DFT results

an AsInTeZn(11-20) slab [R3m, no. 160] (AsInTeZn termination above AsInTeZn, from the bulk band edges) was studied in r2SCAN+rVV10, where its E_vac − E_VBM equals 5.24 eV.
Within r2SCAN+U, Na4Cu3FeO8 [P-1] is found to have a ρ of 4.44 g/cm³ and an energy relative to the most stable decomposition products of 37 meV atom⁻¹.
Within r2SCAN+SOC, hole transport in AlSiTe3 [P-31m, no. 162] (remark: The undoped crystal's own electrons and holes change the coefficient by 10 μV/K or more up to 10¹⁸ per cm³ at 900 K, and the second set's often at heavier doping and lower temperature too. Those values hang on the gap, and on giving electrons and holes the same relaxation time. r2SCAN usually makes a gap too narrow. HSE06 gives these bands a gap of 1.47 eV) is found to have a maximum power factor per unit relaxation time (PF/τ) at room temperature of 19 ×10¹⁰ W/(m K² s), a maximum power factor per unit relaxation time (PF/τ) at 600 K of 42 ×10¹⁰ W/(m K² s) and a maximum power factor per unit relaxation time (PF/τ) at 900 K of 58 ×10¹⁰ W/(m K² s).
Within r2SCAN+rVV10, CdCrCs2S4 [Fddd, no. 70] is found to have a splitting between the top valence band and the next same-spin band of 0.00 eV.
Within r2SCAN+rVV10, Au4In2La [I4/mmm, no. 139] is found to have a r2SCAN+rVV10 work of adhesion to MgO(001) of 0.59 J m⁻², a r2SCAN+rVV10 interface energy with MgO(001) of 1.62 J m⁻² and a wetting ratio with the (001) surface of MgO calculated using r2SCAN with rVV10 nonlocal correlation of 0.31.
Within r2SCAN, AgPt9Sc2 [P4/mmm, no. 123] is found to have a Drude plasma energy ħΩ_p of 4.81 eV, a root-mean-square Fermi velocity of 4.00 ×10⁵ m/s, an interconnect figure of merit ρλ of 9.59 ×10⁻¹⁶ Ω m², a lowest Drude plasma frequency of 3.76 eV, a ħω_p (max) of 5.26 eV and a ρλ product along the best axis of 8.36 ×10⁻¹⁶ Ω m².
NdS6Tb3 [P2_1/m, no. 11] was studied in r2SCAN, where its average Nd Bader charge equals 1.98 e, its average Tb Bader charge equals 1.97 e and its average S Bader charge equals -1.31 e.
Within r2SCAN, Ca3MgN4Rh4 [I-42m, no. 121] is found to have a DOS within ~0.4 eV of EF of 0.412 states/eV per atom and a mixing energy relative to CaRhN and MgRhN in the P42/mmc structure of 4.088 meV atom⁻¹.
ZnWO4 [P2/c] was studied in r2SCAN, where its hole self-trapping energy equals 0.41 eV and its energy of the self-trapped hole level above the valence band maximum equals 1.49 eV.
The V_Bi defect in BiRhS [P2_13, no. 198] (in the growth that favours it most) was studied in r2SCAN with HSE06 band edges (remark: further charges may be stable), where its formation energy E_f of the defect with charge +2 for a Fermi level at the top of the valence band equals 2.09 eV, its formation energy E_f of the defect with charge +1 for a Fermi level at the top of the valence band equals 2.32 eV, its formation energy E_f of the defect with charge 0 for a Fermi level at the top of the valence band equals 2.91 eV and its formation energy E_f of the defect with charge -1 for a Fermi level at the top of the valence band equals 3.74 eV.
Within PBEsol, Li3MgSc8 [Cm, no. 8] is found to have a DOS within ~0.4 eV of EF of 1.334 states/eV per atom and a Γ-point frequency of the computational cell's topmost phonon branch of 323.2 cm^-1.
Within r2SCAN, TaW3 [P4/mmm, no. 123] is found to have a lowest zone-center optical phonon frequency (negative if imaginary) of 150.3 cm^-1.